| Crystal | Symmetry | System | Functional | Remark | Surface energy per unit area [J m-2] |
|---|---|---|---|---|---|
| Ga4Ca(010) | C2/m, monoclinic | 12.1 Å film | r2SCAN+SOC | doubtful: it includes the strain energy of another functional's geometry | 0.95 |
| AlPtNb(001) | Cmcm, orthorhombic | - | r²SCAN | - | 2.27 |
| Co2SiP(010) | C2/m, monoclinic | no spin | r²SCAN | - | 1.76 |
| MoGe2(0001) | P6_222, hexagonal | 6.7 Å film | MACE-MPA-0 (machine-learned potential) | - | 1.16 |
| MgB2C(101) | Cmcm, orthorhombic | - | r²SCAN | - | 1.48 |
| Al13Mn2(001) | P-1, triclinic | - | r²SCAN | perhaps lowered by a distortion | 1.05 |
| Sr2IrO8H8(010) | P2_1/c, monoclinic | H termination above O | r²SCAN | - | 0.44 |
| Al3Zr2(151) | Fdd2, orthorhombic | - | r²SCAN | - | 1.82 |
| CoMn2B2(301) | P4/mbm, tetragonal | - | r²SCAN | - | 2.93 |
| beta′-MoO3 | P21/c | (010) surface | r2SCAN+U+rVV10 | - | 0.54 |
| BiY3O6(21-34) | R-3, rhombohedral | - | r²SCAN | - | 0.95 |
| Cu2Pt(001) | I4_1/amd, tetragonal | 16.7 Å film | SevenNet-0 (machine-learned potential) | - | 1.72 |